Computed values

r²SCAN gives orthorhombic MnCo3Ga2 [Cmmm] an elastic constant (C44) of 122 GPa, an elastic constant (C55) of 141 GPa and an elastic constant (C66) of 69.0 GPa.
HSE06 predicts that Li3BiZn2O6 [C2/m] has a computed band gap of 3.11 eV.
HSE06 gives monoclinic Cu2Al2SeSTe2 [C2] (uniaxial strain ε = +3% along [010]) a computed smallest direct gap of 1.781 eV.
r²SCAN gives cubic W2ZnO4 [Fd-3m] (-2.25% biaxial strain parallel to (111), zero out-of-plane strain) a mean distance to the nearest neighbour of 1.902 Å, a shortest distance from W to its first shell of neighbours of 2.094 Å and a longest distance from W to its first shell of neighbours of 2.094 Å.
r²SCAN with HSE06 band edges gives a N_O center in monoclinic CaP2O6 [Cc] (4a (0.11, 0.1, 0.54)) a transition level below conduction band (+1/0) of 7.18 eV, a transition level above valence band (0/-1) of 2.66 eV and a transition level below conduction band (0/-1) of 5.03 eV.
rev-vdW-DF2 gives tetragonal W3IrPt2 [P4/mmm] (remark: doubtful: the average over energy may be far from the value at the Fermi level itself, and can even change the other way) a density of states within about 0.2 eV of the Fermi level of 0.701 states/eV per atom.
r²SCAN with HSE06 band edges predicts that a Be_Ge center in orthorhombic BeGeN2 [Pna21] (remark: further charges may be stable) has a unpaired electrons (charge -1) of 1 and a unpaired electrons (charge -2) of 0.00.
r²SCAN predicts that tetragonal FePd4Cu4 [I4/mmm] has an absorption of a small sphere in water (400 to 700 nm) of 16 μm²/μm³ and an absorption of a small sphere in water (700 to 1350 nm) of 4.1 μm²/μm³.